r2SCAN gives V2CoRh (space group P4/mmm) a ratio of absorption cross-section to particle volume for a small sphere suspended in water at wavelengths of 400 to 700 nm of 8.5 μm²/μm³ and a ratio of absorption cross-section to particle volume for a small sphere suspended in water at wavelengths of 700 to 1350 nm of 3.1 μm²/μm³.
r²SCAN+rVV10 predicts that InZr4Te8 (space group R-3m) has a ratio of absorption cross-section to particle volume for a small sphere suspended in water at wavelengths of 400 to 700 nm of 16 μm²/μm³ and a ratio of absorption cross-section to particle volume for a small sphere suspended in water at wavelengths of 700 to 1350 nm of 5.5 μm²/μm³.
r2SCAN predicts that BaAgSn3 (space group I4mm) has a ratio of absorption cross-section to particle volume for a small sphere suspended in water at wavelengths of 400 to 700 nm of 14 μm²/μm³ and a ratio of absorption cross-section to particle volume for a small sphere suspended in water at wavelengths of 700 to 1350 nm of 4.4 μm²/μm³.
r2SCAN gives Ba4N12Te (space group R-3) a ratio of absorption cross-section to particle volume for a small sphere suspended in water at wavelengths of 400 to 700 nm of 24 μm²/μm³ and a ratio of absorption cross-section to particle volume for a small sphere suspended in water at wavelengths of 700 to 1350 nm of 18 μm²/μm³.
r2SCAN gives La2MgPt4Si3 (space group P-4m2) a ratio of absorption cross-section to particle volume for a small sphere suspended in water at wavelengths of 400 to 700 nm of 21 μm²/μm³ and a ratio of absorption cross-section to particle volume for a small sphere suspended in water at wavelengths of 700 to 1350 nm of 7.4 μm²/μm³.
r2SCAN predicts that SrInSn2 (space group P4/mmm) has a ratio of absorption cross-section to particle volume for a small sphere suspended in water at wavelengths of 400 to 700 nm of 13 μm²/μm³ and a ratio of absorption cross-section to particle volume for a small sphere suspended in water at wavelengths of 700 to 1350 nm of 2.6 μm²/μm³.
r2SCAN gives Y2CuAl2 (space group C2/m) a ratio of absorption cross-section to particle volume for a small sphere suspended in water at wavelengths of 400 to 700 nm of 24 μm²/μm³ and a ratio of absorption cross-section to particle volume for a small sphere suspended in water at wavelengths of 700 to 1350 nm of 6.0 μm²/μm³.
r2SCAN gives Ta4GeB3 (space group P63/mmc) a ratio of absorption cross-section to particle volume for a small sphere suspended in water at wavelengths of 400 to 700 nm of 12 μm²/μm³ and a ratio of absorption cross-section to particle volume for a small sphere suspended in water at wavelengths of 700 to 1350 nm of 4.7 μm²/μm³.
r2SCAN predicts that RaNb5O8 (space group P4/m) has a ratio of absorption cross-section to particle volume for a small sphere suspended in water at wavelengths of 400 to 700 nm of 16 μm²/μm³ and a ratio of absorption cross-section to particle volume for a small sphere suspended in water at wavelengths of 700 to 1350 nm of 4.0 μm²/μm³.
r2SCAN gives SrPd2Ge (space group Pmmn) a ratio of absorption cross-section to particle volume for a small sphere suspended in water at wavelengths of 400 to 700 nm of 29 μm²/μm³ and a ratio of absorption cross-section to particle volume for a small sphere suspended in water at wavelengths of 700 to 1350 nm of 4.4 μm²/μm³.
r2SCAN gives Ca4Zn3Ge (space group R-3m) a ratio of absorption cross-section to particle volume for a small sphere suspended in water at wavelengths of 400 to 700 nm of 27 μm²/μm³ and a ratio of absorption cross-section to particle volume for a small sphere suspended in water at wavelengths of 700 to 1350 nm of 7.7 μm²/μm³.
r2SCAN predicts that EuAl2Si2 (space group P-3m1) has a ratio of absorption cross-section to particle volume for a small sphere suspended in water at wavelengths of 400 to 700 nm of 7.5 μm²/μm³ and a ratio of absorption cross-section to particle volume for a small sphere suspended in water at wavelengths of 700 to 1350 nm of 4.7 μm²/μm³.